At the LDA level, LaY4P5 [R-3m, No. 166] shows a unit cell volume (hexagonal axes, Z = 3) of 670.9 Å³.

According to MACE-MPA-0 (machine-learned potential), RhIn3 [Pnma] has a conventional cell volume (Z = 4) of 340.7 Å³.

According to r²SCAN, InBiS2 [P2/c, No. 13] has a unit cell volume (Z = 2) of 206.3 Å³ and a volume per atom of 25.78 Å³.

At the r²SCAN level, BaThSc2PtGeN [P4/nmm, No. 129] shows a cell volume V of 316.4 Å³, a number of formula units Z of 2 and a volume per atom of 22.60 Å³.

At the MACE-MPA-0 (machine-learned potential) level, Hf4TiBN4 [I4/m, No. 87] shows a unit cell volume (20 atoms) of 232.3 Å³.

According to LDA, rutile MnF2 [P42/mnm, No. 136] has a conventional cell volume (Z = 2) of 72.98 Å³ and a volume per atom of 12.16 Å³.

According to r²SCAN, CsRb2Ag3Bi2 [R-3m] has a conventional cell volume (hexagonal axes, Z = 3) of 866.9 Å³.

At the r²SCAN level, MoSi63 [P-43m, No. 215] shows a volume of the unit cell (64 atoms) of 1297 Å³ and a volume per atom of 20.27 Å³.

At the r²SCAN level, Y4RuIr3 [P4/mmm, No. 123] shows a unit-cell volume of 158.5 Å³ and a number of atoms in the cell of 8.

According to SevenNet-0 (machine-learned potential), Ca2HfZrO6 [I4/m] has a unit cell volume of 267.9 Å³ and a number of formula units Z of 2.

At the PBE level, HfS2 [P42/nmc, No. 137] shows a unit cell volume of 122.7 Å³, a number of formula units Z of 2 and a volume per atom of 20.45 Å³.

At the Stillinger-Weber (force field) level, Hg2Zn3S2Te3 [Imm2, No. 44] shows a cell volume of 533.4 Å³ and a number of atoms in the cell of 20.

According to r²SCAN, Ta2Pd2C [P-3m1, No. 164] has a cell volume (5 atoms) of 72.50 Å³.

At the PBEsol level, SrMgIn3 [I-4m2] shows a cell volume V of 272.4 Å³, a number of atoms in the cell of 10 and a volume per atom of 27.24 Å³.

At the LDA level, AuTlBr4 [C2/m, No. 12] shows a unit-cell volume of 353.1 Å³ and a number of formula units Z of 2.

At the PBEsol level, MgGa2S3Se [P1, No. 1] shows a cell volume V of 158.0 Å³ and a number of atoms in the cell of 7.

According to r²SCAN+rVV10, C30H44N2O4 [P-1, No. 2] has a unit cell volume of 654.4 Å³ and a number of formula units Z of 1.

According to SCAN+rVV10, half-Heusler TaIrGe has a volume of the conventional unit cell (12 atoms) of 207.8 Å³.

At the PET-OMat-S (machine-learned potential) level, TiSe [Pnma, No. 62] shows a volume of the conventional unit cell (Z = 4) of 140.7 Å³ and a volume per atom of 17.58 Å³.

At the MACE-MPA-0 (machine-learned potential) level, LiBiO3 [R-3c] shows a unit cell volume (hexagonal axes) of 374.9 Å³, a number of formula units Z of 6 and a volume per atom of 12.50 Å³.

At the BLYP level, hawleyite (CdS) shows a unit-cell volume (Z = 4) of 221.3 Å³.

At the MACE-MPA-0 (machine-learned potential) level, In2AlGaSbAs3 [R3m] shows a unit cell volume (hexagonal axes) of 678.0 Å³, a number of formula units Z of 3 and a volume per atom of 28.25 Å³.

According to PBEsol, V2IrNiSi2 [R3m] has a volume of the conventional unit cell (hexagonal axes, 18 atoms) of 263.0 Å³ and a volume per atom of 14.61 Å³.

At the PBEsol level, AgAl2S4 [P-42m, No. 111] shows a volume of the unit cell (7 atoms) of 148.9 Å³.